First-principles data

With r2SCAN, we obtain for ScRuRhGe (No. 216) an E_above_hull of 0.0 meV atom⁻¹, a cohesive energy of 5.72 eV per atom, a DOS(E_F) of 0.10 per eV per atom, a band value of the electronic specific heat coefficient of 0.96 mJ/(mol K²) and a volumetric mass density of 9.13 g/cc.

Calculations on Sc6AlSb2 (No. 189) with r2SCAN yield an E_above_hull of 28 meV atom⁻¹, a cohesive energy of 4.35 eV per atom, a DOS(E_F) of 0.65 per eV per atom, a band value of the electronic specific heat coefficient of 13.86 mJ/(mol K²), a volumetric mass density of 4.28 g/cc and a spin-orbit-corrected formation energy per atom of -0.696 eV per atom.

Calculations on MnNi2Ga3 (No. 123) with r2SCAN yield an E_above_hull of 75 meV atom⁻¹, a cohesive energy of 3.82 eV per atom, a DOS(E_F) of 0.39 per eV per atom, a band value of the electronic specific heat coefficient of 5.52 mJ/(mol K²) and a volumetric mass density of 8.36 g/cc.

Calculations on DyAsSe (No. 62) with r2SCAN yield an E_above_hull of 0.0 meV atom⁻¹, a DOS(E_F) of 0.005 per eV per atom, a band value of the electronic specific heat coefficient of 0.033 mJ/(mol K²) and a volumetric mass density of 7.88 g/cc.

Calculations on Mg3Pt12Sn (No. 123) with r2SCAN yield an E_above_hull of 2 meV atom⁻¹, a cohesive energy of 5.35 eV per atom, a DOS(E_F) of 0.79 per eV per atom, a band value of the electronic specific heat coefficient of 29.9 mJ/(mol K²), a volumetric mass density of 17.03 g/cc and a spin-orbit-corrected formation energy per atom of -0.535 eV per atom.

With r2SCAN, we obtain for Zr10Ga6N (P-31m) an E_above_hull of 7 meV atom⁻¹, a cohesive energy of 5.42 eV per atom, a DOS(E_F) of 0.87 per eV per atom, a band value of the electronic specific heat coefficient of 35.0 mJ/(mol K²) and a volumetric mass density of 6.91 g/cc.

With r2SCAN, we obtain for SrCa2LaAu4 (R-3m) an E_above_hull of 38 meV atom⁻¹, a cohesive energy of 3.77 eV per atom, a DOS(E_F) of 0.57 per eV per atom, a band value of the electronic specific heat coefficient of 10.72 mJ/(mol K²), a volumetric mass density of 8.93 g/cc and a spin-orbit-corrected formation energy per atom of -0.829 eV per atom.

With r2SCAN, we obtain for Ni2Cu13 (P-1) an E_above_hull of 12 meV atom⁻¹, a cohesive energy of 3.98 eV per atom, a DOS(E_F) of 0.37 per eV per atom, a band value of the electronic specific heat coefficient of 13.1 mJ/(mol K²) and a volumetric mass density of 9.27 g/cc.

With r2SCAN, we obtain for La8GaSn2 (No. 12) an E_above_hull of 60 meV atom⁻¹, a cohesive energy of 4.21 eV per atom, a DOS(E_F) of 1.01 per eV per atom, a band value of the electronic specific heat coefficient of 26.2 mJ/(mol K²), a volumetric mass density of 6.55 g/cc and a spin-orbit-corrected formation energy per atom of -0.499 eV per atom.

With r2SCAN, we obtain for Sr3Ga2SnSi (No. 44) an E_above_hull of 23 meV atom⁻¹, a cohesive energy of 3.35 eV per atom, a DOS(E_F) of 0.28 per eV per atom, a band value of the electronic specific heat coefficient of 4.62 mJ/(mol K²), a volumetric mass density of 4.50 g/cc and a spin-orbit-corrected formation energy per atom of -0.636 eV per atom.

With r2SCAN, we obtain for Zr2MnNi9 (No. 123) an E_above_hull of 43 meV atom⁻¹, a cohesive energy of 5.03 eV per atom, a DOS(E_F) of 0.40 per eV per atom, a band value of the electronic specific heat coefficient of 11.4 mJ/(mol K²) and a volumetric mass density of 8.60 g/cc.

Calculations on Sc4PtCu2Al (No. 166) with r2SCAN yield an E_above_hull of 25 meV atom⁻¹, a cohesive energy of 4.77 eV per atom, a DOS(E_F) of 0.71 per eV per atom, a band value of the electronic specific heat coefficient of 13.36 mJ/(mol K²), a volumetric mass density of 6.17 g/cc and a spin-orbit-corrected formation energy per atom of -0.618 eV per atom.

Calculations on Mn3Ir (No. 123) with r2SCAN yield an E_above_hull of 94 meV atom⁻¹, a cohesive energy of 4.47 eV per atom, a DOS(E_F) of 0.46 per eV per atom, a band value of the electronic specific heat coefficient of 4.32 mJ/(mol K²), a volumetric mass density of 10.42 g/cc and a spin-orbit-corrected formation energy per atom of -0.262 eV per atom. Measurements on Mn3Ir (L12 (AuCu3 type), Pm-3m) find a density of 11070 kg/m³.

With r2SCAN+U, we obtain for Ca3YV4O12 (No. 6) an E_above_hull of 1 meV atom⁻¹, a DOS(E_F) of 0.09 per eV per atom, a band value of the electronic specific heat coefficient of 4.4 mJ/(mol K²) and a volumetric mass density of 4.63 g/cc.

Calculations on Y2Mn4Cu3C3 (No. 15) with r2SCAN yield an E_above_hull of 94 meV atom⁻¹, a cohesive energy of 4.81 eV per atom, a DOS(E_F) of 0.52 per eV per atom, a band value of the electronic specific heat coefficient of 14.9 mJ/(mol K²) and a volumetric mass density of 6.68 g/cc.

With r2SCAN, we obtain for Mg5Cu4 (No. 12) an E_above_hull of 64 meV atom⁻¹, a cohesive energy of 2.72 eV per atom, a DOS(E_F) of 0.24 per eV per atom, a band value of the electronic specific heat coefficient of 5.13 mJ/(mol K²) and a volumetric mass density of 4.33 g/cc.

Calculations on Cu2Ag (No. 139) with r2SCAN yield an E_above_hull of 52 meV atom⁻¹, a cohesive energy of 3.50 eV per atom, a DOS(E_F) of 0.30 per eV per atom, a band value of the electronic specific heat coefficient of 2.10 mJ/(mol K²) and a volumetric mass density of 9.70 g/cc.

Calculations on Sr3LaTe4 (Cmmm) with r2SCAN+rVV10 yield an E_above_hull of 33 meV atom⁻¹, a cohesive energy of 4.47 eV per atom, a DOS(E_F) of 0.31 per eV per atom, a band value of the electronic specific heat coefficient of 5.84 mJ/(mol K²), a volumetric mass density of 5.28 g/cc and a spin-orbit-corrected formation energy per atom of -1.950 eV per atom.

Calculations on Sc2MnAlC (No. 123) with r2SCAN yield an E_above_hull of 4 meV atom⁻¹, a cohesive energy of 5.04 eV per atom, a DOS(E_F) of 0.27 per eV per atom, a band value of the electronic specific heat coefficient of 3.20 mJ/(mol K²) and a volumetric mass density of 3.80 g/cc.

Calculations on Y3Mg3PdCuAu (No. 174) with r2SCAN yield an E_above_hull of 1 meV atom⁻¹, a cohesive energy of 3.76 eV per atom, a DOS(E_F) of 0.77 per eV per atom, a band value of the electronic specific heat coefficient of 16.29 mJ/(mol K²), a volumetric mass density of 5.96 g/cc and a spin-orbit-corrected formation energy per atom of -0.561 eV per atom.

With r2SCAN, we obtain for TaMnNiPt (No. 47) an E_above_hull of 93 meV atom⁻¹, a cohesive energy of 5.81 eV per atom, a DOS(E_F) of 0.29 per eV per atom, a band value of the electronic specific heat coefficient of 2.76 mJ/(mol K²), a volumetric mass density of 14.74 g/cc and a spin-orbit-corrected formation energy per atom of -0.435 eV per atom.

Calculations on Sc6SnAs3P2 (C2/m) with r2SCAN yield an E_above_hull of 77 meV atom⁻¹, a cohesive energy of 4.97 eV per atom, a DOS(E_F) of 0.22 per eV per atom, a band value of the electronic specific heat coefficient of 6.4 mJ/(mol K²), a volumetric mass density of 4.51 g/cc and a spin-orbit-corrected formation energy per atom of -1.401 eV per atom.

With r2SCAN, we obtain for Sr3Ni4Ge4 (No. 71) an E_above_hull of 58 meV atom⁻¹, a cohesive energy of 4.07 eV per atom, a DOS(E_F) of 0.55 per eV per atom, a band value of the electronic specific heat coefficient of 14.4 mJ/(mol K²) and a volumetric mass density of 6.02 g/cc.

With r2SCAN, we obtain for LaY2Pd2Al7 (No. 166) an E_above_hull of 0.0 meV atom⁻¹, a cohesive energy of 4.54 eV per atom, a DOS(E_F) of 0.44 per eV per atom, a band value of the electronic specific heat coefficient of 12.6 mJ/(mol K²) and a volumetric mass density of 5.13 g/cc.